Computed values

Compound & Symmetry & experiment & Theory & Remark & Enthalpy of formation [eV atom⁻¹] \\
\hline
TiPt2S2Se4 & C2/m & - & r²SCAN+SOC & doubtful: it includes the strain energy of another functional's geometry & -0.73 \\
SbSiTe3 & R-3 & - & r²SCAN+D4 & - & -0.14 \\
MgPt2In intermetallic & Pmm2 & - & DFT-r2SCAN & - & -0.71 \\
Nb2MoSn & P42/mmc & - & DFT-r2SCAN & - & -0.19 \\
Hg4Zn3Se2Te5 & R3m & - & DFT-PBEsol & - & -0.26 \\
C16H12BF4FeNO2 & P-1 & - & r²SCAN+rVV10 & - & -0.52 \\
Sn2TiS5Se & Cm & - & DFT-PBEsol & doubtful: it includes the strain energy of another functional's geometry & -0.65 \\
WC-type ZrS & - & - & DFT-r2SCAN & - & -1.86 \\
Tl2CeSe2Cl2 & I4/mmm & - & r²SCAN+rVV10 & - & -1.40 \\
Pd3AgHg2 intermetallic & Cmmm & - & DFT-r2SCAN & - & -0.21 \\
Ti3CrCuTe8 (titanium chromium copper telluride) & R3m & - & SevenNet-l3i5 (machine-learned potential) & - & -0.54 \\
RbNpTiO5 (rubidium neptunium titanium oxide) & C2/c & - & r²SCAN+U & - & -3.02 \\
Mn3NiSi4 (manganese nickel silicide) & R3 & - & DFT-r2SCAN & - & -0.34 \\
BiInF6 (bismuth indium fluoride) & P3 & - & DFT-r2SCAN & - & -2.66 \\
ScPdPtIn & F-43m & - & DFT-r2SCAN & - & -0.98 \\
Ra3Y2Cu2PtO10 & C2/m & - & DFT-r2SCAN & - & -2.34 \\
Hf3TaMn4 intermetallic & P4/mmm & - & DFT-r2SCAN & - & -0.02 \\
Gd2WO6 (gadolinium tungsten oxide) & P212121 & Gd2WO6 (C2/c): formation enthalpy = -2824 kJ/mol & r²SCAN+U & - & -3.24 \\
Cu5SnSi (copper tin silicide) & P4/mmm & - & DFT-HSE06 & doubtful: it includes the strain energy of another functional's geometry & 0.00 \\
B4As3S4 & P-3 & - & r²SCAN+rVV10 & - & -0.34 \\
LiAlPb2O6 (lithium aluminum lead oxide) & R3 & - & DFT-HSE06 & doubtful: it includes the strain energy of another functional's geometry & -1.59 \\
Rh7Ag intermetallic & Fm-3m & - & PET-OMat-S (machine-learned potential) & - & 0.15 \\
La2Al2Ge (lanthanum aluminum germanide) & Cmcm & - & DFT-r2SCAN & - & -0.73 \\
In3AlN2P2 & Cm & - & SCAN+rVV10 & doubtful: it includes the strain energy of another functional's geometry & -0.29 \\